DFT results

With r2SCAN+rVV10, we obtain for Mn(O2)F4 (P-1, #2) a stiffness matrix element C24 of 3.0 GPa, a stiffness matrix element C25 of -0.9 GPa, a stiffness matrix element C26 of -1.4 GPa, a stiffness matrix element C34 of -2.5 GPa, a stiffness matrix element C35 of 0.1 GPa and a stiffness matrix element C36 of 1.4 GPa.